Task: estimate the r²SCAN result for CSi3 (R-3m, no. 166).
Answer: volume of the unit cell (hexagonal axes, Z = 6) 355.9 Å³

Task: estimate the PBEsol result for Al2CdCo4Mn (Pmmm, no. 47).
Answer: volume of the unit cell 95.78 Å³ and number of atoms in the cell 8

Task: estimate the PBEsol result for ordered Sn0.3Ge0.1Si0.6 (R3m, no. 160).
Answer: volume of the unit cell (hexagonal axes) 729.2 Å³ and number of atoms in the cell 30

Task: estimate the r2SCAN+D4 result for C2F2S4 (P-1, no. 2).
Answer: volume of the unit cell (8 atoms) 153.7 Å³

Task: estimate the PBEsol result for Ti2C (dititanium carbide) (Cmcm, no. 63).
Answer: volume of the unit cell (Z = 4) 153.9 Å³

Q: What does PET-MAD-S 1.6 (machine-learned potential) give for Zr10ZnCdPb6 (P-31m)?
A: The volume of the unit cell is 404.3 Å³, the number of formula units Z is 1 and the volume per atom is 22.46 Å³.

Q: What does HSE06+D3 give for ThS2 (thorium disulphide) (P63/mmc, no. 194)?
A: The volume of the unit cell is 158.5 Å³, the number of formula units Z is 2 and the volume per atom is 26.42 Å³.

Q: What does PBEsol give for NbPd4Ta (Pmmm, no. 47)?
A: The volume of the unit cell is 91.58 Å³ and the number of formula units Z is 1.

Task: estimate the PET-OMat-S (machine-learned potential) result for GaTi3Zn2 (P4/mmm, no. 123).
Answer: volume of the unit cell (Z = 1) 93.70 Å³

Q: What does GFN1-xTB (tight binding) give for ordered NbWS3.5Se0.5 (P3m1, no. 156)?
A: The volume of the unit cell (12 atoms) is 201.7 Å³ and the volume per atom is 16.81 Å³.

Task: estimate the r2SCAN+D3(BJ) result for 2H-plumbous iodide.
Answer: volume of the unit cell 128.8 Å³ and number of formula units Z 1

Task: estimate the r²SCAN result for Ge4Ir3Zr (Pm, no. 6).
Answer: volume of the unit cell (Z = 1) 134.5 Å³ and volume per atom 16.81 Å³

Q: What does r2SCAN+rVV10 give for Cl2Cs2F2Ge (Pnma, no. 62)?
A: The volume of the unit cell is 782.9 Å³ and the number of atoms in the cell is 28.

Task: estimate the r²SCAN result for CrMoAs2 (Pmc21).
Answer: volume of the unit cell 120.6 Å³ and number of formula units Z 2

Q: What does optB88-vdW give for Al4Ti2Zr (I4/mmm, no. 139)?
A: The volume of the unit cell (14 atoms) is 241.6 Å³.

Task: estimate the PET-OMat-S (machine-learned potential) result for Fe4GaSc5 (P4/mmm, no. 123).
Answer: volume of the unit cell 164.4 Å³ and number of atoms in the cell 10